Calculated properties

Within r2SCAN, Sc2Ir6B (Fm-3m, No. 225) is found to have a conventional cell volume of 514.1 Å³, a number of atoms in the cell of 36 and a volume per atom of 14.28 Å³.
Within r2SCAN, CaThMo2O6 (Pmn2_1, No. 31) is found to have a conventional cell volume (20 atoms) of 252.6 Å³.
Mg3SSe2 (P3m1, No. 156) was studied in r2SCAN-L, where its conventional cell volume (Z = 2) equals 295.8 Å³ and its volume per atom equals 24.65 Å³.
Ba2Au3 (Cmcm) was studied in PET-OMAD-S (machine-learned potential), where its conventional cell volume (Z = 4) equals 588.7 Å³ and its volume per atom equals 29.43 Å³.
Within r2SCAN, Ca2Ni9Al8 (R-3m, No. 166) is found to have a conventional cell volume (hexagonal axes) of 781.5 Å³, a number of formula units Z of 3 and a volume per atom of 13.71 Å³.
Within r2SCAN+rVV10, Mn2RhTe6 (C2/m) is found to have a conventional cell volume (Z = 2) of 460.8 Å³ and a volume per atom of 25.60 Å³.
LuScIr2 (Fm-3m, No. 225) was studied in PBE, where its conventional cell volume equals 286.7 Å³, its number of atoms in the cell equals 16 and its volume per atom equals 17.92 Å³.
Within r2SCAN, BaPd2S3 (P41212) is found to have a conventional cell volume of 573.4 Å³ and a number of atoms in the cell of 24.